Compound	Symmetry	Case	Functional	Result
In7Bi	I4/mmm	-	DFT (r2SCAN)	In 5s contribution to N(E_F) in states per eV per In atom 0.12; In 5p contribution to N(E_F) in states per eV per In atom 0.28; Bi 6s contribution to N(E_F) in states per eV per Bi atom 0.043; Bi 6p contribution to N(E_F) in states per eV per Bi atom 0.47
Ca12PtZn6	Im-3	-	DFT (r2SCAN)	principal EFG component V_zz at the Ca site 1.41 ×10²¹ V/m²; quadrupole asymmetry parameter for calcium 0.40; Ca NQCC (absolute value) 1.39 MHz; highest ν_NQR(Ca) 0.293 MHz; principal EFG component V_zz at the Pt site 0.00 ×10²¹ V/m²; principal EFG component V_zz at the Zn site 3.40 ×10²¹ V/m²
RbScO2	R-3m	at 300 K	DFT (r2SCAN)	frequency ω at which the normalized cumulative κ_L of 100 nm grains reaches 50% 122 cm⁻¹; frequency ω at which the normalized cumulative κ_L of 100 nm grains reaches 90% 317 cm⁻¹
KAsSeS	Cc	-	r2SCAN+rVV10 shifted to the HSE06 gap	calculated absorption onset energy minus bandgap 0.01 eV; optical absorption edge at 10 μm⁻¹ (direct transitions only) 2.67 eV; linear absorption coefficient (direct transitions, 589 nm) 0.00 per μm; theoretical maximum power conversion efficiency of a 0.5 μm thick solar cell from direct absorption 16.1 %